- AlCo4Nb3 (P4/mmm, tetragonal): DFT (r2SCAN) D(E) averaged from about 0.2 eV below to about 0.2 eV above EF 0.571 states/eV per atom